Simulation summary

Q: What does r2SCAN give for CaSr2Ba (space group P4/mmm, tetragonal)?
A: The unit cell volume is 219.3 Å³, the number of atoms in the cell is 4 and the volume per atom is 54.83 Å³.